Calculated properties

Lu3Cu6ScIn2O12 [C2/m, monoclinic] (temperature: 300, grain: 50) was studied in Boltzmann equation in the hybrid HSE06, where its lattice thermal conductivity in its worst direction at 300 K by the Boltzmann equation in HSE06 equals 12.23 W/(m K), its mean width of the phonons, as a share of their frequency, at 300 K by the Boltzmann equation in HSE06 equals 1.42 % and its mean lattice thermal conductivity in HSE06 at 300 K in grains of 50 nm equals 4.4 W/(m K).